Calculated properties

Calculations on theta-alumina with PBEsol yield a cell volume V of 188.5 Å³ and a number of formula units Z of 4.
With r2SCAN+rVV10, we obtain for Tl₃Tm₃US₈ [R3̄m] a volume of the unit cell (hexagonal axes, Z = 3) of 1204 Å³.
With LDA, we obtain for YTiB₄ [Pmmm] a unit cell volume (Z = 1) of 59.16 Å³.
With PET-OMat-S (machine-learned potential), we obtain for Cd3Mg2Se4Te [Cm] a volume of the unit cell (20 atoms) of 599.3 Å³.
Calculations on RbAm₂Cl₆ [P3̄1m] with r2SCAN+rVV10 yield a conventional cell volume (9 atoms) of 306.8 Å³.
With PBEsol, we obtain for BaSnS₃ [P6₃/mmc] a cell volume (Z = 2) of 251.5 Å³.
Calculations on RbPtF₃ [Pm3̄m] with r2SCAN yield a volume of the unit cell (Z = 1) of 83.50 Å³ and a volume per atom of 16.70 Å³.
Calculations on ScMoO₃ [P1̄] with r2SCAN yield a volume of the conventional unit cell of 115.5 Å³ and a number of atoms in the cell of 10.